Simulation summary

Task: estimate the r²SCAN result for a neutral Ta vacancy in Ta2Se3 (P21/m) (site 2e at 0.32 0.25 0.5, Ta-rich) (remark: Another defect let the crystal relax to a form that is 5 meV per atom lower, so the crystal may be unstable, though in a metal so small a gain may come from the sampling of k-points).
Answer: unrelaxed formation energy 1.67 eV and change of net moment 0.0 μB

Task: estimate the r²SCAN result for dicobalt arsenide (Amm2, #38).
Answer: mean Bader charge (Co) 0.22 e and mean Bader charge (As) -0.45 e

Q: What does LDA give for Al$_2$BeSeTe$_3$ (P1, #1)?
A: The calculated smallest direct gap is 1.462 eV.

Task: estimate the r2SCAN+U result for F$_6$NaTlW (P-31c, #163).
Answer: net moment 0.22 μB/atom

Task: estimate the r²SCAN result for Ca$_2$Na$_3$O$_6$Ta (Fddd, #70).
Answer: highest phonon frequency 687 cm-1, mean phonon frequency 314 cm-1, Debye temperature of the mean phonon frequency 603 K, widest phonon gap 40 cm-1, zero point energy 58.4 meV/atom and isochoric specific heat at 298 K 0.571 J/(g K)

Q: What does r2SCAN with HSE06 band edges give for oxygen-site nitrogen in As$_2$O$_8$SrZn$_2$ (P2$_1$/c, #14) (site 4e, (x, y, z) = (0.28, 0.63, 0.0), μ limit with the lowest defect E$_{form}$)?
A: The formation energy with Fermi level at valence band top (charge +1) is 2.39 eV, the formation energy with Fermi level at valence band top (charge 0) is 3.62 eV and the formation energy with Fermi level at valence band top (charge -1) is 6.54 eV.

Q: What does HSE06 give for Cl$_6$K$_2$Th (C2/c, #15)?
A: The calculated band gap is 5.35 eV.

Task: estimate the r²SCAN result for BeCoTa$_4$ (I422, #97).
Answer: net moment 0.00 μB/atom